Within r²SCAN with HSE06 band edges, lithium orthothioborate (space group Pnma, #62) is found to have an n-type pinning energy below the conduction band minimum of 1.47 eV. Within r²SCAN+rVV10 with HSE06 band edges, Ga2TeS2 (space group Cc, #9) is found to have an n-type pinning energy below the conduction band minimum of 0.27 eV. Within r²SCAN with HSE06 band edges, tungsten trioxide (space group P-42_1m, #113) (remark: The perfect crystal gains by a distortion that a defect or a carrier set off in another calculation, so it is probably unstable at 0 K, and these numbers are for the undistorted form) is found to have an n-type pinning energy below the conduction band minimum of -1.27 eV.